formula, symmetry, system, functional, remark, result
tetragonal CuZn2AlS4, I-42m, Mg_Cu defect, r²SCAN with HSE06 band edges, further charges may be stable, trap level E_t − E_v (+1/−1) 2.99 eV; trap depth E_c − E_t (+1/−1) 0.09 eV
monoclinic Fr2K3I2Br3, C2/m, -, PET-MAD-S 1.6 (machine-learned potential), without LO-TO splitting, highest phonon wavenumber at q = 0 (without LO–TO splitting) 141 cm-1
orthorhombic RbH2I, Pmmn, -, HSE06, -, calculated direct band gap 5.59 eV; calculated fundamental gap including spin–orbit effects 5.31 eV; calculated direct band gap with SOC 5.31 eV
AlN0.967As0.033, P63mc, random alloy, HSE06, -, calculated fundamental gap including spin–orbit effects 4.28 eV
monoclinic RbHTeOF4, C2/c, -, r²SCAN, -, mean Bader effective charge Q_B of Rb 0.93 e; mean Bader effective charge Q_B of H 0.65 e; mean Bader effective charge Q_B of Te 2.68 e; mean Bader effective charge Q_B of O -1.22 e; mean Bader effective charge Q_B of F -0.76 e
rhombohedral Hf2V3Cr, R-3m, -, r²SCAN, -, crystal density 9.46 g/cm3
orthorhombic La3SbAs2, Immm, -, HSE06, without LO-TO splitting, highest phonon wavenumber at q = 0 (without LO–TO splitting) 160 cm-1
x-Ca2SiO4, -, -, r²SCAN, -, energy separation ΔE to the next valence band 0.00 eV
tetragonal AgHg2GaS4, I-42m, Mn_Ga defect, r²SCAN with HSE06 band edges, further charges may be stable, unpaired-spin count for q = +2 2; unpaired-spin count for q = +1 3; unpaired-spin count for q = 0 4; unpaired-spin count for q = -1 5
orthorhombic Au2ZnIn2, Pmmn, -, r²SCAN, -, CIELAB lightness L* 86; CIELAB red-green coordinate a* 4; b* (CIELAB color) 0.00; CIELAB chroma 4
rhombohedral Mg3ZnSn2O8, R-3m, -, r²SCAN, doubtful, hole effective mass (harmonic mean over directions) 1.914 m0
ThIr5 (0001) contact to SrN2O6 (111), -, -, r²SCAN+rVV10 with HSE06 band edges, this method failed a lab check: a barrier's change between two metals on one substrate, Schottky barrier height for electrons 0.73 eV; Schottky barrier height for holes 5.05 eV
triclinic C18H8N4Se2Te2, P-1, -, r²SCAN+rVV10, -, elastic stiffness C45 -1.4 GPa; elastic stiffness C46 1.7 GPa; elastic stiffness C56 1.0 GPa
SrGeRuO6, P-31c, -, r²SCAN, -, K_0 106 GPa
tetragonal Ti2MoMn3, P4/mmm, -, r²SCAN, -, calculated electronic band gap 0.00 eV
tetragonal Sc5Rh4Pd, P4/mmm, -, r²SCAN, -, shortest Sc–Rh bond length 2.77 angstrom; shortest Sc–Pd bond length 2.83 angstrom
trigonal Rb3LiCr2Br9, P-3m1, -, r²SCAN+U+rVV10 shifted to the HSE06 gap, -, calculated absorption threshold measured from the band-gap energy 0.09 eV; direct absorption onset at α = 10 μm⁻¹ 0.58 eV; α_direct at λ = 589 nm 5.6 per μm; ideal PCE at 0.5 μm absorber thickness (direct transitions only) 8.5 %
monoclinic AsS2, P21, "F_S defect, 2a site at (0.32, 0.51, 0.44)", r²SCAN+rVV10 with HSE06 band edges, further charges may be stable, zero-phonon line (ZPL) for hole capture at q = -1 1.25 eV; lattice relaxation energy for hole capture by the -1 charge state 0.77 eV; PL band maximum ħω_max for radiative capture of a VBM hole in charge state -1 0.48 eV; free-to-bound emission linewidth at 300 K (hole capture in charge state -1) 0.47 eV
monoclinic Sr2Pd6ZnAs, C2/m, -, r²SCAN, -, magnitude of e²qQ/h at the Zn site 32.5 MHz; frequency of the uppermost Zn NQR line 9.71 MHz; V_zz(As) -8.38 ×10²¹ V/m²; EFG asymmetry parameter η at the As site 0.40; magnitude of e²qQ/h at the As site 63.0 MHz; frequency of the uppermost As NQR line 32.3 MHz
hexagonal Ti3Se4, P63/m, -, "r²SCAN+D4, for the best-conducting or the mean polarisation", above a zero of ε1 at 0.30 eV that is too damped to count, lowest plasmon energy for the electric field along the most conductive direction or averaged over directions 7.60 eV
triclinic C32H28Cl2CuN4, P-1, -, r²SCAN+rVV10, -, ΔE_f -0.05 eV per atom
tetragonal BaRu2Sn2B, P4/mmm, -, r²SCAN, -, electronic density of states N(E_F) with SO coupling 0.33 per eV per atom
monoclinic La3Pt4Al2, C2/m, -, r²SCAN, -, V_zz(Al) 3.04 ×10²¹ V/m²; EFG asymmetry parameter η at the Al site 0.18; magnitude of e²qQ/h at the Al site 10.8 MHz; frequency of the uppermost Al NQR line 3.21 MHz
MgIn, Pmma, -, r²SCAN, -, modulus of rigidity 10.6 GPa; elastic modulus 29.6 GPa; Poisson coefficient 0.39; crystal density 5.06 g/cm3; bulk modulus of elasticity 45.4 GPa; universal anisotropic index 1.5